Simulation summary

CdBe3Te4 [I-42m] by r2SCAN → calculated band-gap energy 2.41 eV
Sb₂AsSe₂ [#12] by r²SCAN+D3(BJ) → unit-cell parameter a 11.11 Å, unit-cell edge length b 4.031 Å, c-axis lattice parameter 12.94 Å, density 5.988 g/cm3, average nearest-neighbour interatomic distance 2.569 Å, angle between the a and c axes of the conventional cell 114.2 degrees
tungsten molybdenum selenide (W₃MoSe₈) [#187] by r²SCAN + spin-orbit coupling (remark: The undoped crystal's own electrons and holes change the coefficient by 10 μV/K or more up to 10¹⁸ per cm³ at 900 K, and the second set's often at heavier doping and lower temperature too. Those values hang on the gap, and on giving electrons and holes the same relaxation time. r2SCAN usually makes a gap too narrow. HSE06 gives these bands a gap of 1.31 eV) → undoped Seebeck coefficient at 600 K -90 μV K⁻¹, undoped Seebeck coefficient at 900 K -8 μV K⁻¹
NaScP2S6 [Fdd2] by r2SCAN → α_e 2.88, polaron binding energy for electrons 111 meV, effective longitudinal optical phonon frequency 37 meV
3R-niobium(IV) sulfide, applied [112̄0]–[0001] shear of +1.5% by HSE06+D3(BJ) → lowest zone-centre optic mode frequency (negative when imaginary) 236.3 1/cm
vanadium chromium phosphide (VCrP) [#189] by r2SCAN → magnitude of the Cr quadrupole coupling constant 10.4 MHz, highest-frequency Cr NQR line 5.23 MHz
ruthenium zinc silicide (RuZn₂Si) [#194] by r2SCAN → optical dielectric constant (real part, 633 nm) 9.4, imaginary part of the relative permittivity at 633 nm 14
lanthanum bismuth selenide (LaBiSe) [#139] by r²SCAN+rVV10 → reflectance at a wavelength of 450 nm 35 %, reflectance at a wavelength of 550 nm 38 %, reflectance at a wavelength of 633 nm 32 %, reflectance at a wavelength of 650 nm 34 %
ZrRuFeSn [F-43m], +2.4% uniaxial strain along [110] by MACE-MPA-0 (machine-learned potential) → lowest zone-centre optic mode frequency (negative when imaginary) 171.3 1/cm
Pb4Zr2Ta2O13 [P1] by r2SCAN → d_NN(Ta–O) 1.92 Å, d_NN(Zr–O) 2.06 Å, d_NN(Pb–O) 2.30 Å
Al₂STe₂ [#44] by PBEsol → isotropic shear modulus μ (Hill approximation) 16.81 GPa, E_Hill 41.14 GPa, Voigt-Reuss-Hill Poisson ratio ν_VRH 0.224, longitudinal sound velocity v_l (polycrystalline) 3.444 km s⁻¹, v_t (polycrystal) 2.054 km s⁻¹
GST-124 (GeSb₂Te₄) [#160], substitutional copper on the germanium site, sublattice concentration 1/4 by r²SCAN+rVV10 → unit-cell parameter a 4.207 Å, c-axis lattice parameter 42.48 Å, ⟨d⟩ from the doped site to its 3 NNs 2.524 Å, per-atom volume change ΔV/V_0 -1.694 %
intermetallic Sc₃ZrBi₂ [#115] by r2SCAN → ω_p 2.40 eV, √⟨v_F²⟩ 2.52 ×10⁵ m/s, λ × ρ_0 22.7 ×10⁻¹⁶ Ω m², smallest intraband plasma frequency 0.92 eV, largest principal plasma frequency 2.86 eV, electrical resistivity times electron mean free path (ρ·λ) for transport along the best axis 16.1 ×10⁻¹⁶ Ω m²
intermetallic V₁₁W₂ [#166] by r2SCAN → elastic constant C11 292 GPa, elastic constant C12 134 GPa, elastic constant C13 120 GPa, elastic constant C33 275 GPa, elastic constant C44 51.7 GPa, elastic constant C14 -2.2 GPa
lithium lanthanum arsenide (Li₆LaAs₃) [#157] by HSE06 → calculated band-gap energy 1.19 eV
intermetallic Fe₆Co₄NiPt [#12] by r2SCAN (remark: doubtful: it relaxed to a cell whose proportions differ from the given one's by over 8%) → lowest zone-centre optic mode frequency (negative when imaginary) -125.8 1/cm
lithium lead vanadium oxide (LiPbVO₄) [#11] by r²SCAN+rVV10 shifted to the HSE06 gap → RI at 589 nm (vibration direction 22° from a) 2.16, refractive index n along [010] at λ = 589 nm 2.17, refractive index at 589 nm at 38° to the c axis 2.24
C₁₀H₇N₃S₂ [#11] by r²SCAN+rVV10 shifted to the HSE06 gap → refractive index in the long-wavelength limit 1.88, clamped-ion dielectric permittivity ε(∞) 3.52, n(589 nm) 1.94, optical birefringence (λ → ∞) 0.385, birefringence (λ = 589 nm) 0.433, Abbe coefficient 19
Li3PSe4 [Pmn21] by evGW0@r²SCAN → calculated minimum direct band gap 3.837 eV
double perovskite Ca₂MgTeO₆ by r2SCAN → elastic constant C11 246 GPa, elastic constant C12 87.5 GPa, elastic constant C13 92.0 GPa, elastic constant C22 241 GPa, elastic constant C23 88.7 GPa, elastic constant C33 240 GPa
nickel diselenide (NiSe₂) [#164], biaxial ε_∥ = -1.2%, (0001) plane by r²SCAN+rVV10 → DOS near E_F (about ±0.2 eV) 0.432 states/eV per atom, average electron speed at the Fermi level 4.926 10⁵ m/s, strain energy per atom 3.209 meV/atom, mean in-plane normal stress in the tension-positive convention -2.401 GPa
intermetallic Ca₂Mg₃Zn [#194] by PBEsol → DOS near E_F (about ±0.4 eV) 0.601 states/eV per atom, isotropic shear modulus μ (Hill approximation) 22.47 GPa, E_Hill 55.39 GPa, elastic constant C11 62.45 GPa, elastic constant C12 18.57 GPa, elastic constant C13 19.97 GPa
scandium palladium silicide (Sc₂Pd₃Si₂) [#55] by r2SCAN (remark: metallic, and in good metals electrons carry most of the heat) → Pugh's ductility index (B/G) 1.91, longitudinal speed of sound 6.04 km s⁻¹, transverse acoustic velocity 3.36 km s⁻¹, Debye velocity 3.74 km s⁻¹, θ_D 441 K, κ_ph,min 1.1 W/mK
magnesium cobalt oxide (Mg₅CoO₆) [#12], (111) facet, top layer Mg₂O₂, then MgCoO₂ by r²SCAN+U → local moment on the cobalt atoms nearest the surface 2.50 μ_B